Formula & Method & Remark & out-of-plane electronic dielectric constant of the film \\
\hline
film of epitaxial barium titanate on silicon(001), with 4 added O atoms & r²SCAN+rVV10 & not checked against measurements & 4.96 \\